DFT results

Compound; Space group; Case; Functional; Remark; Result
Cd4SSe2Te; No. 160; -; HSE; -; calculated energy band gap 0.82 eV
ZrCaGeO5; No. 2; lanthanum substituting for calcium; r2SCAN with HSE06 band edges; -; "transition level (1+/1-) above Ev 4.76 eV; transition level (1+/1-) below Ec 0.90 eV"
LaMgAuGa2; Imm2; -; r²SCAN; -; D(EF) with spin-orbit interaction 0.40 per eV per atom
NbTa3S6; No. 182; -; r2SCAN shifted to the HSE06 gap; -; "calculated blueshift of the absorption onset from the bandgap 0.37 eV; direct absorption onset at α = 10 μm⁻¹ 1.38 eV; α_dir(589 nm) 41 per μm; maximum theoretical PV efficiency for a 0.5-micrometer-thick absorber (direct absorption only) 9.2 %"
PbO; No. 87; -; r2SCAN+rVV10; -; lowest optical phonon frequency at Γ (imaginary shown as negative) 21.12 cm^-1
CsPbMnCl6; P1; -; r2SCAN+U+rVV10; -; "⟨q_Bader⟩(Cs) 0.87 e; ⟨q_Bader⟩(Pb) 1.33 e; ⟨q_Bader⟩(Mn) 1.60 e; ⟨q_Bader⟩(Cl) -0.64 e"
hexagonal MoS2(0001) on cubic RbI(100); -; -; r2SCAN+rVV10 with HSE06 band edges; -; "valence band step from RbI to MoS2 0.277 eV; conduction band step from RbI to MoS2 -2.88 eV"
Rh3Ba8S; No. 166; -; r2SCAN+rVV10; -; bulk modulus of elasticity 11.1 GPa
AlPSe3S; P1; at 300 K; r2SCAN+rVV10; -; "κph 4.6 W m-1 K-1; lattice thermal conductivity κ_pure of isotopically pure material 4.7 W m-1 K-1; lattice thermal conductivity κL for 100 nm grains 3.0 W m-1 K-1; lattice thermal diffusivity 3.1 mm²/s; volumetric heat capacity at constant volume 1.46 MJ/(m³ K); heat-capacity-weighted anharmonic phonon linewidth as a percentage of frequency 0.95"
Au2PtMg6; No. 71; -; r²SCAN; -; "minimum Mg–Pt interatomic distance 2.68 Å; minimum Mg–Au interatomic distance 2.76 Å"
In3GaAsPSb2; Cm; -1.5% biaxial strain in the (001) plane; r²SCAN; -; calculated energy band gap 0.00 eV
In3CuBa; No. 107; -; r²SCAN; -; "interband ε2 at 0.5 eV 31; interband ε2 at 0.75 eV 23; interband ε2 at 1 eV 23; interband ε2 at 1.25 eV 23; interband ε2 at 1.5 eV 23; interband ε2 at 2 eV 15"
Ga2CoLa; No. 63; -; r²SCAN; -; "elastic stiffness C44 43.1 GPa; elastic stiffness C55 72.8 GPa; elastic stiffness C66 19.8 GPa"
PrRhC2; Amm2; -; r²SCAN; -; "rhodium electric field gradient (Vzz) 20.6 ×10²¹ V/m²; EFG asymmetry parameter η at the Rh site 0.07; carbon electric field gradient (Vzz) -3.72 ×10²¹ V/m²; EFG asymmetry parameter η at the C site 0.50"
Ir5Rh6Fe; No. 71; -; r²SCAN; -; Fe-site μ_spin magnitude (incl. SOC) 3.27 μ_B
Ba2Zn3InGe4; P-4m2; -; r²SCAN; -; "barium electric field gradient (Vzz) 3.45 ×10²¹ V/m²; EFG asymmetry parameter η at the Ba site 0.49; Ba quadrupolar coupling constant CQ (absolute value) 19.7 MHz; highest Ba NQR frequency 10.2 MHz; indium electric field gradient (Vzz) -5.87 ×10²¹ V/m²; EFG asymmetry parameter η at the In site 0.00"
C7H5N4Tl; No. 15; -; r2SCAN+rVV10; -; me* 4.50 m₀
Ga2HgSe2; No. 166; -; PET-OMAD-S (machine-learned potential); doubtful: it relaxed to a cell whose proportions differ from the given one's by over 8%; "arithmetic mean of the Voigt and Reuss shear moduli 10.89 GPa; Hill Young's modulus EH 27.56 GPa; elastic stiffness constant C11 63.70 GPa; elastic stiffness constant C12 17.97 GPa; elastic stiffness constant C13 6.15 GPa; elastic stiffness constant C33 20.05 GPa"
Rb2PH; No. 62; -; r2SCAN+rVV10; -; "rubidium electric field gradient (Vzz) -1.17 ×10²¹ V/m²; EFG asymmetry parameter η at the Rb site 0.38; Rb quadrupolar coupling constant CQ (absolute value) 3.78 MHz; highest Rb NQR frequency 1.93 MHz; phosphorus electric field gradient (Vzz) 11.0 ×10²¹ V/m²; EFG asymmetry parameter η at the P site 0.02"
Zn3CdS2Se2; No. 160; -; GGA-PBEsol; -; lowest optical phonon frequency at Γ (imaginary shown as negative) 34.37 cm^-1
SrMg2Si2; I4/mmm; -; r²SCAN; -; maximum ρλ over the transport axes 44.6 ×10⁻¹⁶ Ω m²
Mg4Pd2InAl; P-6m2; -; r²SCAN; -; volume 18.9 Å³ per atom
Mo3V2Nb; No. 123; -; r²SCAN; -; "unscreened Drude ħω_p 7.41 eV; lowest principal unscreened plasma frequency 6.56 eV; lowest plasmon excitation energy 11.26 eV; localized surface plasmon resonance quality factor −ε1/ε2 at 633 nm 0.05; solar absorptance at zero transmittance 32 %; daylight transmittance of a 10 nm film 15 %"
IrV7; No. 229; -; r²SCAN; -; "shear elastic modulus 42 GPa; elastic modulus (E) 118 GPa"